Computed values

When NbFeSi (space group Pnma) is calculated with DFT (PBEsol), the net magnetic moment per formula unit is 0.00 μB. We ran TASK on LaGdO3 (space group P2/c, No. 13) (remark: another spin order may be lower) and found that its magnetic moment per formula unit is 7.0 μB. When MnHfTe3 (space group R-3, No. 148) is calculated with r2SCAN+rVV10, the net magnetic moment is 0.00 μB/formula unit. We ran B3LYP on KAlTe2 (space group I4/mcm, No. 140) and found that its net moment is 0.00 μB/formula unit.